First-principles data

crystal  space group  method  remark  result
ScTiNO2  #24  PBEsol  -  direction-averaged hole mass mh (harmonic mean) 0.850 m0
ordered ZrSe0.75S1.25  #8  HSE06+D3(BJ)  -  direction-averaged hole mass mh (harmonic mean) 0.387 m0; polycrystalline shear modulus in the Voigt-Reuss-Hill approximation 26.67 GPa; Hill-averaged Young's modulus 66.60 GPa; highest zone-center phonon frequency of the computed cell 351.4 cm⁻¹; excess enthalpy over a mechanical mixture of P63mc ZrS2 and P63mc ZrSe2 3.296 meV/atom; isotropic Poisson ratio (VRH) 0.248
Rb2NaAuO  #123  r²SCAN  doubtful  direction-averaged hole mass mh (harmonic mean) 1.533 m0
SrMgS2O8  #148  r²SCAN  doubtful  direction-averaged hole mass mh (harmonic mean) 3.113 m0